Computed values

* Ba₂RuN₂ in I4/mmm: SCAN+rVV10 conventional cell volume (10 atoms) 223.5 Å³, volume per atom 22.35 Å³
* Rb3PaSn2Te6 in C2/m: r2SCAN+rVV10 conventional cell volume (24 atoms) 911.5 Å³
* Hf8Cu5Pb2 in I4/mmm: r²SCAN unit cell volume 571.8 Å³, number of atoms in the cell 30
* LaYMo₂N₆ in Amm2: GGA-PBEsol volume of the unit cell (20 atoms) 280.9 Å³, volume per atom 14.04 Å³